DFT results

Task: estimate the r2SCAN+DMFT at 600 K with no U on the anions and a fixed double counting result for Co2Ge2NSr2 (space group C2/m).
Answer: daylight transmittance of a metal's 10 nm film by DMFT 39 %, paramagnet's gap in DMFT's optics 0.0 eV, weight of the conductivity under 0.5 eV by DMFT, as a share of the bands' 95 %, absorption coefficient at 5000 nm by DMFT 26.9 per μm, reflectance at 5000 nm by DMFT 86 % and solar absorptance of a flat surface by DMFT 48.1 %

Task: estimate the r2SCAN+DMFT at 600 K with a fixed double counting result for CoSiZr (space group Pnma).
Answer: daylight transmittance of a metal's 10 nm film by DMFT 25 %, paramagnet's gap in DMFT's optics 0.0 eV, weight of the conductivity under 0.5 eV by DMFT, as a share of the bands' 96 %, absorption coefficient at 5000 nm by DMFT 19.6 per μm, reflectance at 5000 nm by DMFT 79 % and solar absorptance of a flat surface by DMFT 46.8 %